Computed values

crystal	space group	case	functional	result
Ca4 O6 Ru1	R-3c, rhombohedral	uniaxially strained by -0.8% along [0001]	DFT-HSE06	max. atomic spin moment ms 1.560 μ_B
KCoTaSe3	P21/m	-	DFT-r2SCAN	barycentre of the filled part of the Se 4p band referenced to the Fermi energy -4.02 eV